Simulation summary

Ag3In2(PO4)3 (C2/c) by r2SCAN -> mean on-site force constant Φii of Ag 45 N/m, mean on-site force constant Φii of In 261 N/m, mean on-site force constant Φii of P 953 N/m, mean on-site force constant Φii of O 322 N/m
trigonal Nb3SBr7 (P3m1) by r2SCAN+rVV10 -> mean on-site force constant Φii of Nb 274 N/m, mean on-site force constant Φii of S 216 N/m, mean on-site force constant Φii of Br 101 N/m
Zn2P2S6 (R-3) by r2SCAN+rVV10 -> mean on-site force constant Φii of Zn 53 N/m, mean on-site force constant Φii of P 380 N/m, mean on-site force constant Φii of S 155 N/m
sulvanite-type Cu3TaSe4 (P-43m) by r2SCAN -> mean on-site force constant Φii of Cu 75 N/m, mean on-site force constant Φii of Ta 366 N/m, mean on-site force constant Φii of Se 151 N/m
tetragonal AgGa2AsSe2 (I-4m2) by r2SCAN+rVV10 -> mean on-site force constant Φii of Ag 53 N/m, mean on-site force constant Φii of Ga 151 N/m, mean on-site force constant Φii of As 193 N/m, mean on-site force constant Φii of Se 128 N/m
orthorhombic Ca2BiTaO6 (Cmc21) by r2SCAN -> mean on-site force constant Φii of Ca 122 N/m, mean on-site force constant Φii of Bi 231 N/m, mean on-site force constant Φii of Ta 831 N/m, mean on-site force constant Φii of O 199 N/m
orthorhombic LaYS3 (Pnma) by r2SCAN -> mean on-site force constant Φii of La 127 N/m, mean on-site force constant Φii of Y 119 N/m, mean on-site force constant Φii of S 99 N/m
rhombohedral BiSb3Te6 (R-3m) by r2SCAN+rVV10 -> mean on-site force constant Φii of Bi 73 N/m, mean on-site force constant Φii of Sb 65 N/m, mean on-site force constant Φii of Te 65 N/m
Cd2TeS (R3m) by r2SCAN+rVV10 -> mean on-site force constant Φii of Cd 85 N/m, mean on-site force constant Φii of Te 120 N/m, mean on-site force constant Φii of S 103 N/m
orthorhombic LiO3 (Imm2) by r2SCAN -> mean on-site force constant Φii of Li 37 N/m, mean on-site force constant Φii of O 290 N/m
orthorhombic Rb2CoS2 (Ibam) by r2SCAN+rVV10 -> mean on-site force constant Φii of Rb 34 N/m, mean on-site force constant Φii of Co 121 N/m, mean on-site force constant Φii of S 91 N/m
rhombohedral B6As (R-3m) by r2SCAN -> mean on-site force constant Φii of B 357 N/m, mean on-site force constant Φii of As 372 N/m
Gd2MoO6 (C2/c) by r2SCAN -> mean on-site force constant Φii of Gd 208 N/m, mean on-site force constant Φii of Mo 786 N/m, mean on-site force constant Φii of O 213 N/m
Ba2ZnS2F2 (P-4m2) by r2SCAN -> mean on-site force constant Φii of Ba 107 N/m, mean on-site force constant Φii of Zn 80 N/m, mean on-site force constant Φii of S 83 N/m, mean on-site force constant Φii of F 69 N/m
Y2MoO6 (C2/c) by r2SCAN -> mean on-site force constant Φii of Y 214 N/m, mean on-site force constant Φii of Mo 791 N/m, mean on-site force constant Φii of O 221 N/m
tetragonal NaAgO (I4/mmm) by r2SCAN -> mean on-site force constant Φii of Na 63 N/m, mean on-site force constant Φii of Ag 147 N/m, mean on-site force constant Φii of O 162 N/m